Q: What does r2SCAN+rVV10 give for CoICl (Pna2_1, No. 33)?
A: The magnetic moment is 0.00 μB per formula unit.

Task: estimate the r2SCAN+U result for VMgO2 (R-3m, No. 166).
Answer: total magnetic moment 0.00 μB per formula unit

Q: What does r2SCAN+rVV10 give for Pt2PdLa2Ba (Pnma, No. 62)?
A: The total spin moment is 0.00 μB per formula unit.

Q: What does HSE06+D3 give for antimony(III) selenide (Sb2Se3) (Pnma, No. 62)?
A: The net magnetic moment is 0.00 μB/formula unit.

Task: estimate the r2SCAN+rVV10 result for CaAl(HPO4)(PO4)·2H2O (P2_1, No. 4).
Answer: total magnetization 0.00 μB per formula unit

Task: estimate the HSE result for PtV2S2Se4 (P3m1, No. 156) (remark: another spin order may be lower).
Answer: total spin moment 2.16 μB/formula unit

Task: estimate the r²SCAN result for HfTh3O8 (Cmmm, No. 65).
Answer: total magnetic moment 0.00 μB/formula unit

Task: estimate the r²SCAN result for ScAl35N36 (P3m1).
Answer: total spin moment 0.00 μB per formula unit

Task: estimate the r2SCANh result for BiLuBa2O6 (Fm-3m, No. 225).
Answer: total magnetic moment 0.00 μB/formula unit

Task: estimate the BLYP result for orthorhombic yttrium orthoferrite (remark: in its own antiferromagnetic order).
Answer: M_tot per f.u. 0.00 Bohr magnetons

Task: estimate the r²SCAN result for Bi2PdSr3 (Pnma, No. 62).
Answer: magnetic moment 0.00 μB per formula unit

Task: estimate the GGA-PBE result for hexagonal manganese arsenide.
Answer: magnetic moment 2.89 μB per formula unit